DFT results

* Sc₂Hf₃N₄ (P3̄m1, no. 164): DFT (r2SCAN) linear strain along a (%) per 1% increase in volume 0.34, Δc/c_0 in percent at a ΔV/V_0 of 1% 0.33
* Fe4NiPt (Pmmm): DFT (r2SCAN) absorptive part of the interband relative permittivity at 0.5 eV 53, absorptive part of the interband relative permittivity at 0.75 eV 35, absorptive part of the interband relative permittivity at 1 eV 28, absorptive part of the interband relative permittivity at 1.25 eV 22, absorptive part of the interband relative permittivity at 1.5 eV 20, absorptive part of the interband relative permittivity at 2 eV 23
* Ca₂AgAuAs₂, (112̄0) surface slab, ≈9 Å thick, Ag → Cu substitution at the outermost Ag sites: hybrid DFT (HSE06) ionization energy 4.38 eV
* ZnCoF₄ (P2₁/c, no. 14): r²SCAN+U average partial charge on zinc by Bader partitioning 1.53 e, average partial charge on cobalt by Bader partitioning 1.56 e, average partial charge on fluorine by Bader partitioning -0.77 e
* Al₇Ta₁₆NbO₄₈ (Cm, no. 8): DFT (r2SCAN) calculated VBM–CBM gap 0.54 eV
* Na₂SmYTe₄ (P2/m, no. 10): r²SCAN+rVV10 shifted to the HSE06 gap (remark: 4f levels left out) calculated absorption threshold measured from the band-gap energy 1.01 eV, direct optical absorption onset E_onset at 10 μm⁻¹ 2.85 eV, direct optical absorption coefficient α at λ = 589 nm 0.081 per μm, theoretical maximum power conversion efficiency of a 0.5 μm thick solar cell from direct absorption 6.9 %
* SrRh2P2 (P3221): r²SCAN+rVV10 calculated VBM–CBM gap 0.19 eV
* YRh2Cu3 (P6/mmm): DFT (r2SCAN) D(E_F) 0.86 per eV per atom
* beta-magnesium molybdate (C2/m, no. 12), Hᵢ: r²SCAN with HSE06 band edges (+/0) level relative to the valence band maximum 3.62 eV, (+/0) level's depth below the conduction band minimum 1.57 eV, (0/−) level relative to the valence band maximum 4.74 eV, (0/−) level's depth below the conduction band minimum 0.46 eV
* C₉H₁₀N₄O₃ (P1̄, no. 2): r²SCAN+rVV10 volume per atom 9.0 Å^3/atom
* BaCu₉Si₄ (I4/mcm, no. 140): DFT (r2SCAN) plasma energy 3.16 eV, r.m.s. Fermi speed 5.95 ×10⁵ m/s, ρλ 30.1 ×10⁻¹⁶ Ω m², ħω_p,min 2.32 eV, maximum plasma frequency 3.51 eV, figure of merit ρλ along the optimal transport axis 24.4 ×10⁻¹⁶ Ω m²
* Y₃PdPt₂Sn₃ (P6̄2m, no. 189): DFT (r2SCAN) bulk modulus 113 GPa
* holmium arsenate (I4₁/amd, no. 141), Hoᵢ: hybrid DFT (HSE06) (remark: 4f levels left out) (3+/+) level relative to the valence band maximum 3.03 eV, (3+/+) level's depth below the conduction band minimum 3.04 eV, (+/−) level relative to the valence band maximum 4.45 eV, (+/−) level's depth below the conduction band minimum 1.62 eV
* LuVO₃ perovskite: HSE06, on the structure from r²SCAN+U ε_∞ 4.70
* SrCaCo(PO₄)₂ (P1̄, no. 2), 600 K: r²SCAN+U lattice heat conductivity 1.3 W/m·K, isotopically pure lattice thermal conductivity 1.3 W/m·K, phonon thermal conductivity κ_ph in grains of size 100 nm 1.2 W/m·K, lattice thermal diffusivity (D_lat) 0.45 mm²/s, ρc_v 2.89 MJ/(m³ K), heat-capacity-weighted mean anharmonic linewidth relative to frequency (%) 6.3
* amorphous Ge15As11Se55S19: r²SCAN+rVV10 (remark: a learned potential made the glass; this method failed its lab check; its conductivities tend to be low) Allen–Feldman (AF) thermal conductivity at room temperature 0.131 W/m·K, thermal diffusivity (300 K) 0.101 mm²/s
* Au(111) (Fm3̄m) contact to CaO(100) (Fm3̄m): r²SCAN+rVV10 with HSE06 band edges (remark: this method failed a lab check: a barrier's change between two metals on one substrate) n-type Schottky barrier 3.86 eV, p-type Schottky barrier 1.45 eV
* cobalt(II) hexafluoroarsenate (P1̄, no. 2): r²SCAN+U+rVV10 energy cost of exfoliation per unit area (ΔE_exf) 15.3 meV/Å^2, energy per atom required to isolate a layer from the bulk 23 meV atom⁻¹, single-layer ionization energy (IE) 9.73 eV, monolayer EA 5.62 eV, layer thickness between outermost atomic planes 6.88 Å
* CsEuS₂ (P6₃/mmc, no. 194): DFT-PBEsol (remark: without LO-TO splitting) top zone-centre optical mode 241 1/cm
* Ba₁₅Sr₄Ca (P4/mmm, no. 123): DFT (r2SCAN) average partial charge on barium by Bader partitioning 0.20 e, average partial charge on strontium by Bader partitioning -0.48 e, average partial charge on calcium by Bader partitioning -1.08 e
* Pb2HfZrO6 (P4/mmm): MGGAC (remark: doubtful) hole effective mass (harmonic mean over directions) 0.490 m0
* Ba₅ZnI₄ (I4/m, no. 87): r²SCAN+rVV10 D(E_F) 0.61 per eV per atom
* KTaN2 (I-42d): r²SCAN shifted to the HSE06 gap static index of refraction (electronic only) 2.23, ε_∞ 4.98, real refractive index (589 nm) 2.35, zero-frequency electronic birefringence Δn(0) 0.020, optical anisotropy Δn (589 nm) 0.029, Abbe's number 14
* Y₄Bi₂PSe (P2/m, no. 10): r²SCAN+rVV10 electric field gradient V_zz at P -0.90 ×10²¹ V/m², phosphorus electric field gradient (EFG) asymmetry parameter 0.33, electric field gradient V_zz at Se -3.45 ×10²¹ V/m², selenium electric field gradient (EFG) asymmetry parameter 0.21